{"formula": "VMnFeSn", "sg": "F-43m, #216", "xc": "MACE-MPA-0 (machine-learned potential)", "cell volume (16 atoms) [Å³]": 217.6, "volume per atom [Å³]": 13.60}
{"formula": "Na₂FCl", "sg": "R-3m, #166", "xc": "PET-MAD-S 1.6 (machine-learned potential)", "cell volume (hexagonal axes, Z = 3) [Å³]": 201.0}
{"formula": "Ti₄In", "sg": "Immm, #71", "xc": "r2SCAN", "cell volume (Z = 2) [Å³]": 182.8}
{"formula": "PbCdSnS₃", "sg": "P3m1, #156", "xc": "PET-OMAD-S (machine-learned potential)", "cell volume [Å³]": 137.4, "number of atoms in the cell": 6}
{"formula": "UNBr", "sg": "Pmmn", "xc": "r²SCAN+rVV10", "cell volume [Å³]": 148.2, "number of atoms in the cell": 6}
{"formula": "rock-salt ZrN", "sg": "Fm-3m", "xc": "r2SCAN", "cell volume (Z = 4) [Å³]": 96.44}
{"formula": "PrRu4P12", "sg": "Im-3", "xc": "PBE0", "cell volume (34 atoms) [Å³]": 517.1}
{"formula": "ErLuAg₂O₄", "sg": "P-3m1, #164", "xc": "r2SCAN", "cell volume [Å³]": 126.2, "number of formula units Z": 1}
{"formula": "Mg2CdZnTe4", "sg": "Cm", "xc": "r2SCAN", "cell volume [Å³]": 525.3, "number of atoms in the cell": 16, "volume per atom [Å³]": 32.83}
{"formula": "tetragonal BaTiO₃", "sg": "P4mm, #99", "xc": "rigid-ion Morse (force field)", "remark": "doubtful", "cell volume (Z = 1) [Å³]": 64.13, "volume per atom [Å³]": 12.83}
{"formula": "La₃Y₃ScSe₈", "sg": "R-3m, #166", "xc": "r²SCAN+rVV10", "cell volume (hexagonal axes) [Å³]": 1206, "number of formula units Z": 3}
{"formula": "Cs4TlF5", "sg": "I4", "xc": "PBEsol", "cell volume [Å³]": 507.9, "number of formula units Z": 2, "volume per atom [Å³]": 25.40}
{"formula": "Rb₂GeTe₅", "sg": "I4/mcm, #140", "xc": "r²SCAN+rVV10", "cell volume [Å³]": 1140, "number of atoms in the cell": 32}
{"formula": "Tl₂HgF₄", "sg": "I4/mmm, #139", "xc": "HSE06", "cell volume [Å³]": 290.8, "number of atoms in the cell": 14}
{"formula": "Fe₃Se₄", "sg": "Fd-3m, #227", "xc": "HSE06", "remark": "not the ground state", "cell volume (56 atoms) [Å³]": 1212}
{"formula": "CuC₄N₁₀H₁₀Br₂", "sg": "P-1, #2", "xc": "r²SCAN+rVV10", "cell volume (27 atoms) [Å³]": 283.8}